Computed values

Q: What does SevenNet-l3i5 (machine-learned potential) give for Ta2WMoP4 [P-6m2]?
A: The ΔHf is -0.8 eV per atom.

Q: What does r²SCAN give for orthorhombic CoLuSi [Pnma]?
A: The magnetic moment per atom is 0.0 μB per atom.

Q: What does r2SCAN+U give for monoclinic Ti4FeSr5O15 [C2/m]?
A: The principal EFG component Vzz at the Fe site is 1.61 ×10²¹ V/m² and the (Vxx − Vyy)/Vzz at the Fe site is 0.09.

Q: What does r2SCAN+U give for Ba2CoNpO6 [Fm-3m]?
A: The Np 5f PDOS per atom integrated over occupied states is 3.6, the occupied Np 5f band center relative to the valence band maximum is -1.80 eV, the O 2p PDOS per atom integrated over occupied states is 4.9 and the occupied O 2p band center relative to the valence band maximum is -2.47 eV.

Q: What does r2SCAN+rVV10 give for monoclinic LaBa2KS4 [P2/m]?
A: The CBM effective mass is 0.53 m_0.

Task: estimate the r²SCAN result for a monoclinic GaZnCuSe3(010) slab [Cm] (outermost layer GaZnCuSe3, subsurface GaZnCuSe3, from the bulk band edges).
Answer: E_vac − E_VBM 4.9 eV

Task: estimate the r2SCAN+rVV10 with HSE06 band edges result for Fe on In's site in InAlSb2 [I-42d] (in the growth that favours it most).
Answer: formation energy E_f of the defect with charge +1 for a Fermi level at the top of the valence band 2.08 eV, formation energy E_f of the defect with charge 0 for a Fermi level at the top of the valence band 1.43 eV, formation energy E_f of the defect with charge -1 for a Fermi level at the top of the valence band 1.94 eV, formation energy E_f of the defect with charge -2 for a Fermi level at the top of the valence band 3.27 eV and formation energy E_f of the defect with charge -3 for a Fermi level at the top of the valence band 5.53 eV

Q: What does r2SCAN+rVV10 give for the Ba3As2O8 (0001) [R-3m]/Ag2SeO4 (001) [Fddd] interface?
A: The work of separation per unit area is 0.55 J/m^2, the shortest distance across the interface is 2.32 angstrom and the interface dipole is -2.17 eV.

Task: estimate the r²SCAN result for tetragonal Ru4FeSc3 [P4/mmm].
Answer: volume scaling exponent of the magnetic moment 0.98 and inverse volume compressibility 163 GPa

Q: What does r²SCAN give for tetragonal Cu4O3 [I41/amd]?
A: The axial thermal expansivity (1/a)(da/dT) at room temperature is 7.8 ppm/K, the b-axis CTE at room temperature is 7.8 ppm/K and the lattice thermal expansion coefficient (1/c)(dc/dT) at room temperature is -1.5 ppm/K.

Q: What does r²SCAN give for orthorhombic ZnIn2O4 (zinc indate) [Pnma]?
A: The Zn-projected mean phonon frequency is 185 cm-1, the In-projected mean phonon frequency is 171 cm-1 and the O-projected mean phonon frequency is 427 cm-1.

Task: estimate the r²SCAN result for La6CoRh [R-3].
Answer: principal EFG component Vzz at the La site -6.46 ×10²¹ V/m², (Vxx − Vyy)/Vzz at the La site 0.41, absolute value of the nuclear quadrupole coupling constant of lanthanum 32.2 MHz, highest nuclear quadrupole resonance frequency of lanthanum 6.77 MHz, principal EFG component Vzz at the Co site -0.72 ×10²¹ V/m² and (Vxx − Vyy)/Vzz at the Co site 0.00